Computed values

In3 Se4 in P$\bar{3}$m1 / r2SCAN+rVV10 / volume of the conventional unit cell (Z = 1): 202.3 Å³
In3P2As in I-4m2 / DFT-LDA / volume of the conventional unit cell (12 atoms): 312.1 Å³ / volume per atom: 26.01 Å³
ordered MgScMo$_{0.5}$W$_{0.5}$O$_{4}$ in C2/m / HSE (remark: not the ground state; doubtful: the cells may be in different spin or electronic states, so their differences needn't come from the stated change) / volume of the conventional unit cell: 326.4 Å³ / number of atoms in the cell: 28
Pb3 S2 Se1 in P$\bar{3}$m1 / r²SCAN / volume of the conventional unit cell: 164.0 Å³ / number of atoms in the cell: 6
ordered Zr$_{0.5}$Hf$_{0.5}$NbN$_{2}$ in P3m1 / GGA-PBEsol / volume of the conventional unit cell: 87.92 Å³ / number of atoms in the cell: 8 / volume per atom: 10.99 Å³
B2 S2 Se1 in I4$_{1}$md / r2SCAN+rVV10 / volume of the conventional unit cell: 314.4 Å³ / number of formula units Z: 4
Ca1 H1 Mg1 P1 in P6$_{3}$mc / MACE-MPA-0 (machine-learned potential) / volume of the conventional unit cell: 148.4 Å³ / number of atoms in the cell: 8
Sn3 Te8 Zr1 in R$\bar{3}$m / DFT-LDA / volume of the conventional unit cell (hexagonal axes): 1099 Å³ / number of atoms in the cell: 36 / volume per atom: 30.53 Å³
Zr3Ti2Sb3As in P63/mcm / r²SCAN / volume of the conventional unit cell (18 atoms): 361.6 Å³
Al2 K1 Rb1 S4 in Pm / SevenNet-0 (machine-learned potential) / volume of the conventional unit cell: 259.1 Å³ / number of formula units Z: 1
Mn1 Sn4 in Fmmm / GGA-PBEsol / volume of the conventional unit cell (20 atoms): 475.2 Å³
Br1 I1 O1 Sr2 in Ima2 / SevenNet-l3i5+D3(BJ) (machine-learned potential) / volume of the conventional unit cell (Z = 4): 586.3 Å³
MgCd7C4 in P-43m / r²SCAN / volume of the conventional unit cell: 192.5 Å³ / number of atoms in the cell: 12
TaNbAsP in Imm2 / MACE-MPA-0 (machine-learned potential) / volume of the conventional unit cell: 132.1 Å³ / number of atoms in the cell: 8
Ga1 Pd1 Rh1 Zn1 in F$\bar{4}$3m / r²SCAN / volume of the conventional unit cell: 219.4 Å³ / number of formula units Z: 4 / volume per atom: 13.72 Å³
Al2 As1 Bi1 in P$\bar{4}$m2 / PBE+D3(BJ) / volume of the conventional unit cell: 108.5 Å³ / number of formula units Z: 1 / volume per atom: 27.11 Å³
Co2 Hf2 O11 Ta2 in P$\bar{1}$ / GGA-PBE / volume of the conventional unit cell (Z = 1): 226.8 Å³
GeS (germanium(II) sulfide) in R$\bar{3}$m / r2SCAN+rVV10 / volume of the conventional unit cell (hexagonal axes, 12 atoms): 254.6 Å³
Al2 As4 Sr3 in C2/c / r²SCAN / volume of the conventional unit cell: 972.0 Å³ / number of formula units Z: 4
V3Fe3C in Fd-3m / r²SCAN / volume of the conventional unit cell: 1280 Å³ / number of formula units Z: 16 / volume per atom: 11.43 Å³
N8 Nb5 Ta3 in P3m1 / GGA-PBEsol / volume of the conventional unit cell: 170.4 Å³ / number of formula units Z: 1
Ni2 Pd2 Zn3 in R$\bar{3}$m / MACE-MPA-0 (machine-learned potential) / volume of the conventional unit cell (hexagonal axes): 280.5 Å³ / number of atoms in the cell: 21
NaICl2 in P63/mmc / SOGGA11 / volume of the conventional unit cell: 315.2 Å³ / number of atoms in the cell: 8
H2 In1 K1 in Cmcm / rSCAN / volume of the conventional unit cell: 345.6 Å³ / number of formula units Z: 4